Computed values

Within hybrid DFT (HSE06), V_{O}-C_{O} in alpha-quartz silica in P3_221 (remark: the host may rearrange around C_O–v_O(+4); C_O–v_O(+4) may not be converged; shallow levels aren't counted) is found to have a highest stable charge of 4 e. Within DFT (r2SCAN), CuNiS2 in Pmn2_1 is found to have a mean Bader charge (Cu) of 0.59 e, a mean Bader charge (Ni) of 0.66 e and a mean Bader charge (S) of -0.62 e. Within DFT (r2SCAN), BaSc2S4 in Pnma (300 K) is found to have a lattice thermal conductivity within one 100 nm grain (a) of 1.7 W/(m K), a lattice thermal conductivity within one 100 nm grain (b) of 4.0 W/(m K) and a lattice thermal conductivity within one 100 nm grain (c) of 1.5 W/(m K). Within DFT (r2SCAN), AgZnGa3 in Cmcm is found to have a resistivity times mean free path along worst axis of 19.6 ×10⁻¹⁶ Ω m². Within DFT (r2SCAN), Sc4Pt2Zn3 in P-3m1 is found to have a resistivity times mean free path along worst axis of 23.5 ×10⁻¹⁶ Ω m². HgCd3S4 in Pmn2_1 was studied in r²SCAN+rVV10, where its hole mass (along a) equals 1.0 m_e, its hole mass (along b) equals 1.0 m_e and its hole mass (along c) equals 1.4 m_e. Ca4Au3In in Pmmm was studied in DFT (r2SCAN), where its daylight through a 10 nm film equals 62 %, its width of hyperbolic range equals 0.00 eV and its mean interband ε2 from 800 to 2500 nm equals 36. Within EAM (force field), Fe2Pt5Ni3 in C2/m is found to have a shear modulus (Hill average) of 53.99 GPa, a Young's modulus (Hill average) of 149.3 GPa, a highest zone-centre vibration of the computed cell of 241.8 cm⁻¹, a Poisson's ratio (Hill average) of 0.383, a longitudinal speed of sound in a polycrystal of 4.145 km/s and a transverse speed of sound in a polycrystal of 1.807 km/s.